Calculated properties

We ran PBEsol with the coupling to phonons on orthorhombic Cu-Bi compound CuBi in No. 51 and found that its electronic specific heat coefficient γ is 2.38 mJ/(mol K²). We ran PBEsol with the coupling to phonons on TiMo4N3 in P21/m and found that its electronic specific heat coefficient γ is 16.56 mJ/(mol K²). When HfTeS in P-3m1 is calculated with PBEsol with the coupling to phonons (remark: relaxed again to a volume 9% smaller than its try's), the electronic specific heat coefficient γ is 3.31 mJ/(mol K²).